the free ion's multiplets predicts that orthorhombic Ho6ZnS4 in Cmcm, orthorhombic has a theoretical free-ion effective moment per f ion at 300 K of 10.5 Bohr magnetons. the free ion's multiplets gives Ho4In2O9 in Cmc21 a theoretical free-ion effective moment per f ion at 300 K of 10.5 Bohr magnetons.